r2SCAN gives BiAlLa14 (P4/mmm) a log moment slope with log volume of 2.52 and a hydrostatic bulk modulus of 29.8 GPa.
r2SCAN gives Al12Fe7 (P-1) a log moment slope with log volume of 1.38.